First-principles data

Crystal	Symmetry	Case	Method	Remark	Substitution energy [eV]
Ca$_{2}$Pt$_{3}$CuGa$_{4}$	#115	Ag at the Cu position, 1 of 4 replaced	r²SCAN	-	0.1
TiO$_{2}$-II	-	Ge at the Ti position, 1 of 8 replaced	MACE-MPA-0 (machine-learned potential)	-	4.4
TaW3S4Se4	Cm	Sb substituting for Se (site 4 of 4), 1 in 8	vdW-DF-C09	doubtful: it includes the strain energy of another functional's geometry	2.0
Rb2MgMnF6	Fm-3m	Au substituting for Mg, 1 in 4	vdW-DF	doubtful: it includes the strain energy of another functional's geometry	7.9
Mg$_{3}$Y$_{4}$Ga	#123	Ag at the Mg position (next to 6 Mg and 8 Y), 1 of 12 replaced	GGA-PBEsol	-	-0.3
delta′-NbN	-	Pb at the Nb position, 1 of 18 replaced	mBEEF	doubtful: it includes the strain energy of another functional's geometry	6.5
A15 Ti$_{3}$Ir	-	Mg at the Ir position, 1 of 8 replaced	GGA-PBEsol	-	3.2
WFeCo$_{2}$	#123	Zn at the Fe position, 1 of 8 replaced	r²SCAN	-	0.2
Zr$_{2}$Si	#140	Ba at the Zr position, 1 of 16 replaced	r2SCAN+rVV10	-	4.1
InSiTe$_{3}$	#162	B at the Si position, 1 of 6 replaced	rVV10	doubtful	0.9
Zr$_{3}$AlC$_{2}$ MAX phase	-	Ge at the C position, 1 of 12 replaced	GGA-PBEsol	-	2.5
Y$_{10}$In$_{3}$Te$_{3}$	#189	Br at the Te position, 1 of 6 replaced	rVV10	doubtful: it includes the strain energy of another functional's geometry	0.6
Ba$_{3}$SrNb$_{2}$O$_{9}$	#164	As at the O position (6-fold site), 1 of 18 replaced	optB88-vdW	doubtful: it includes the strain energy of another functional's geometry	6.6
CsRbMg2Bi2	P4mm	Li substituting for Mg, 1 in 8	GGA-PBEsol	-	0.3
Ta$_{3}$Sn	#123	As at the Sn position, 1 of 8 replaced	HSE	-	-0.3
Fe$_{2}$Al$_{3}$Si	#227	In at the Fe position, 1 of 8 replaced	MACE-MPA-0 (machine-learned potential)	-	3.4